Calculated properties

Calculations on Bi₄Rh₇S₄ [C2/m, monoclinic] with r²SCAN yield a reflectance (450 nm) of 48 %, a reflectance (550 nm) of 50 %, a reflectance (633 nm) of 50 % and a reflectance (650 nm) of 50 %. With r²SCAN+rVV10, we obtain for the (110) surface of BaBeTe2 [I-42d] a surface energy of 0.37 J/m². With r²SCAN, we obtain for cubic BAs [F-43m] an energy of formation of -0.10 eV per atom. With r²SCAN+D4+SOC, we obtain for CdRb₂Sb₂Sr [P4̄m2, tetragonal] a volume of 38.7 Å³ per atom. Calculations on Pt₃Si₃Ti₂Zr [P3m1, trigonal] with PET-OMat-S+D3(BJ) (machine-learned potential) yield an energy of formation of -0.95 eV per atom. With r²SCAN, we obtain for InN₄ScY₂ [Pmmm, orthorhombic] a lowest optical phonon at the zone centre (negative if imaginary) of 54.56 cm⁻¹. Calculations on Pt₄Rh(101̄1) [R3̄m, rhombohedral] (9.5 Å slab) with GGA-PBEsol yield a surface energy of 2.27 J/m². Calculations on C₆H₁₄CuN₂O₆ [P2₁, monoclinic] with HSE yield a theoretical band gap of 3.91 eV.